Simulation summary

At the DFT (r2SCAN) level, intermetallic HfZrRu₂ (Fm3̄m) shows a N(EF) with SOC of 0.19 per eV per atom and a cohesive energy with SOC of 6.75 eV per atom.
At the DFT (r2SCAN) level, Ti₃BTe (P2₁/m) shows a N(EF) with SOC of 0.65 per eV per atom.
According to DFT (r2SCAN), Hf4C2SbTe (P-6m2) has a N(EF) with SOC of 0.30 per eV per atom.
According to DFT (r2SCAN), intermetallic PtCu₂ (C2/m) has a N(EF) with SOC of 0.44 per eV per atom and a cohesive energy with SOC of 4.45 eV per atom.
According to DFT (r2SCAN), PtGe₂ (platinum germanide) (Cmce) has a N(EF) with SOC of 0.31 per eV per atom.
According to DFT (r2SCAN), SrHgAl (Imm2) has a N(EF) with SOC of 0.39 per eV per atom.
According to DFT (r2SCAN), intermetallic BaInSn₄ (F4̄3m) has a N(EF) with SOC of 0.46 per eV per atom.
According to DFT (r2SCAN), intermetallic RhIrIn₂ (Fm3̄m) has a N(EF) with SOC of 0.57 per eV per atom.
According to DFT (r2SCAN), La₃SnO₃ (lanthanum tin oxide) (C2/m) has a N(EF) with SOC of 0.14 per eV per atom.
At the DFT (r2SCAN) level, HfTi₂Co₄As₄ (hafnium titanium cobalt arsenide) (Pm) shows a N(EF) with SOC of 0.42 per eV per atom.
At the DFT (r2SCAN) level, La5RhSn2 (Pbam) shows a N(EF) with SOC of 0.87 per eV per atom.
According to DFT (r2SCAN), intermetallic Sr₃IrZn₂ (Pnma) has a N(EF) with SOC of 0.62 per eV per atom.
According to DFT (r2SCAN), intermetallic La₆PtAg₅ (Cmmm) has a N(EF) with SOC of 0.77 per eV per atom.
At the r2SCAN+rVV10 level, LaSbTe (Pnma) shows a N(EF) with SOC of 0.05 per eV per atom.
At the r2SCAN+rVV10 level, Hg₂SnS (mercury tin sulfide) (P2₁/m) shows a N(EF) with SOC of 0.13 per eV per atom.
According to DFT (r2SCAN), intermetallic NbPt₂Cu (P4/mmm) has a N(EF) with SOC of 0.59 per eV per atom and a cohesive energy with SOC of 5.63 eV per atom.
At the r2SCAN+rVV10 level, Nb₂PtSe₄S₂ (C2/m) shows a N(EF) with SOC of 0.16 per eV per atom.
At the r2SCAN+rVV10 level, LaY₄Sb₅ (lanthanum yttrium antimonide) (Immm) shows a N(EF) with SOC of 0.11 per eV per atom.
At the DFT (r2SCAN) level, Zr₅FeSb₃ (zirconium iron antimonide) (P6₃/mcm) shows a N(EF) with SOC of 0.56 per eV per atom.